Simulation summary

DFT-r2SCAN run on Pd8PtGe2 in C2/m finished: D(E_F) = 0.53 per eV per atom